Computed values

MoSiC2 [R3m, no. 160] was studied in r2SCAN+SOC, where its conventional cell volume (hexagonal axes, Z = 3) equals 139.3 Å³. SrCaF4 [P4/mmm] was studied in BEEF-vdW, where its conventional cell volume equals 95.11 Å³ and its number of formula units Z equals 1. Within PBEsol, Li4Ag3 [I4/mmm, no. 139] is found to have a conventional cell volume (14 atoms) of 214.2 Å³ and a volume per atom of 15.30 Å³. K2MgSnO4 [F-43m, no. 216] was studied in MACE-MPA-0 (machine-learned potential), where its conventional cell volume equals 712.0 Å³ and its number of atoms in the cell equals 32. Li5Tl3Br12 [P-1, no. 2] was studied in r2SCAN+rVV10, where its conventional cell volume equals 528.4 Å³ and its number of atoms in the cell equals 20. Sr2GaSbP [P2_1/m, no. 11] was studied in r2SCAN+rVV10, where its conventional cell volume equals 299.1 Å³, its number of formula units Z equals 2 and its volume per atom equals 29.91 Å³. Yb2CoFeO6 [C2/m] was studied in r2SCAN+U, where its conventional cell volume (Z = 2) equals 212.4 Å³. Within rev-vdW-DF2, dry ice (CO2) is found to have a conventional cell volume (Z = 4) of 176.0 Å³. Y5SbS4 [Immm] was studied in r2SCAN, where its conventional cell volume (20 atoms) equals 458.0 Å³. Hf2Zr2Se3S2Te3 [Pm, no. 6] was studied in HSE06+D3(BJ), where its conventional cell volume (12 atoms) equals 302.7 Å³. Nb2O5 [P2_1/m, no. 11] was studied in rVV10, where its conventional cell volume equals 181.5 Å³, its number of formula units Z equals 2 and its volume per atom equals 12.97 Å³. CuPI5 [P-42m, no. 111] was studied in r2SCAN+rVV10, where its conventional cell volume (Z = 1) equals 282.4 Å³. Within SG4, SrCaMo2O8 [I-4, no. 82] is found to have a conventional cell volume of 329.1 Å³ and a number of atoms in the cell of 24. Within r2SCAN+D3(BJ), LiAlGe [F-43m] is found to have a conventional cell volume (12 atoms) of 210.5 Å³. D022 TiAl3 [I4/mmm, no. 139] was studied in r2SCAN, where its conventional cell volume equals 125.2 Å³ and its number of formula units Z equals 2. Rb2Mg7Mo12O32 [P3m1] was studied in r2SCAN, where its conventional cell volume (53 atoms) equals 636.0 Å³. Within PET-MAD-S 1.6+D3(BJ) (machine-learned potential), ordered MgTe0.25S0.75 [Amm2, no. 38] is found to have a conventional cell volume of 410.8 Å³, a number of atoms in the cell of 16 and a volume per atom of 25.68 Å³. Within r2SCAN, AgNb3O8 [Ibam] is found to have a conventional cell volume of 540.0 Å³ and a number of atoms in the cell of 48. Within r2SCAN, TiGe5 [P21/m] is found to have a conventional cell volume (Z = 12) of 1464 Å³ and a volume per atom of 20.34 Å³. Within r2SCAN, MgFeRh14 [P4/mmm, no. 123] is found to have a conventional cell volume (Z = 1) of 220.3 Å³ and a volume per atom of 13.77 Å³. Within PBEsol, RuCo2Si6 [Immm, no. 71] is found to have a conventional cell volume of 238.3 Å³, a number of formula units Z of 2 and a volume per atom of 13.24 Å³. SrAuZn [Pnma] was studied in PBEsol, where its conventional cell volume (12 atoms) equals 274.3 Å³ and its volume per atom equals 22.86 Å³. CdHg2S3 [Cc] was studied in r2SCAN, where its conventional cell volume equals 622.2 Å³, its number of formula units Z equals 4 and its volume per atom equals 25.92 Å³. Ba2Cu2BiSbF2 [P4mm, no. 99] was studied in PBEsol, where its conventional cell volume equals 180.7 Å³, its number of atoms in the cell equals 8 and its volume per atom equals 22.59 Å³. pyrochlore La2Ir2O7 was studied in r2SCAN, where its conventional cell volume equals 1156 Å³, its number of atoms in the cell equals 88 and its volume per atom equals 13.14 Å³. CsAuZnSe2 [Cmme, no. 67] was studied in PBEsol, where its conventional cell volume equals 559.6 Å³ and its number of formula units Z equals 4. Within MACE-MPA-0 (machine-learned potential), Mg2ZnO3 [C2/m, no. 12] is found to have a conventional cell volume (Z = 4) of 235.7 Å³. PtGe2 [Pnnm, no. 58] was studied in r2SCAN, where its conventional cell volume equals 106.3 Å³ and its number of formula units Z equals 2. Within PBEsol, AlB2-type WB2 [P6/mmm] is found to have a conventional cell volume (3 atoms) of 26.02 Å³. Be4PaN4 [P4/nbm, no. 125] was studied in r2SCAN, where its conventional cell volume (18 atoms) equals 163.4 Å³. Within optB88-vdW, half-Heusler LiInSn is found to have a conventional cell volume of 322.5 Å³ and a number of formula units Z of 4. Within HSE06, Rh5Ni [P4/mmm, no. 123] is found to have a conventional cell volume of 78.17 Å³ and a number of atoms in the cell of 6.